Computed values

Formula  Space group  Theory  Calculated minimum direct band gap with spin-orbit coupling [eV]
CsCu2I3  Cmcm, #63  r2SCAN+rVV10  2.28